Computed values

We ran WC on KAg2PSe4 (space group I-42m) and found that its cell volume (Z = 2) is 407.3 Å³ and its volume per atom is 25.46 Å³.
We ran vdW-DF2 on EuIr2Si2 (space group I4/mmm) and found that its cell volume is 187.3 Å³ and its number of atoms in the cell is 10.
We ran PBE0 on SrLa6Zr6F44 (space group R3) and found that its cell volume (hexagonal axes, Z = 3) is 3384 Å³.
We ran r²SCAN+rVV10 on Ag2HgSiSe4 (space group Pc) and found that its cell volume (Z = 2) is 404.5 Å³ and its volume per atom is 25.28 Å³.
When Ag3AsO4 (space group P-43n) is calculated with PET-MAD-S 1.6 (machine-learned potential), the cell volume is 232.3 Å³ and the number of atoms in the cell is 16.
When ZrSiSe (space group P4/nmm) is calculated with DFT (r2SCAN), the cell volume is 113.3 Å³ and the number of formula units Z is 2.
When CaAl2SnO6 (space group P-3m1) is calculated with vdW-DF3-opt2, the cell volume (10 atoms) is 114.8 Å³ and the volume per atom is 11.48 Å³.
We ran DFT (r2SCAN) on PtTiF6 (space group R-3) and found that its cell volume (hexagonal axes, Z = 3) is 328.3 Å³.
When AgBi5Ta4O18 (space group Cm) is calculated with hybrid DFT (HSE06), the cell volume is 771.1 Å³, the number of formula units Z is 2 and the volume per atom is 13.77 Å³.
We ran hybrid DFT (HSE06) on K2FeIO6 (space group Fm-3m) and found that its cell volume (Z = 4) is 479.6 Å³.
We ran hybrid DFT (HSE06) on Hg2Zn2SeTe3 (space group P-4m2) and found that its cell volume is 243.5 Å³ and its number of formula units Z is 1.
When Ag2HgGeSe2Te2 (space group C2) is calculated with hybrid DFT (HSE06), the cell volume is 473.4 Å³ and the number of formula units Z is 2.
We ran DFT (r2SCAN) on Ti2Mn2CoRhGe2 (space group P-4m2) and found that its cell volume is 100.6 Å³, its number of formula units Z is 1 and its volume per atom is 12.57 Å³.
We ran DFT (r2SCAN) on W5Si2 (space group P4/nmm) and found that its cell volume (Z = 2) is 207.6 Å³.
We ran MACE-MPA-0 (machine-learned potential) on rhombohedral BiAlO3 and found that its cell volume (hexagonal axes, 30 atoms) is 348.5 Å³ and its volume per atom is 11.62 Å³.
When Pb2ZrTiO6 (space group R3m) is calculated with WC, the cell volume (hexagonal axes, 30 atoms) is 398.9 Å³ and the volume per atom is 13.30 Å³.